First-principles data

DFT-r2SCAN gives rhombohedral As2 Ba1 Mg6 Si2 (No. 166) a magnetic moment of 0.00 μB/formula unit.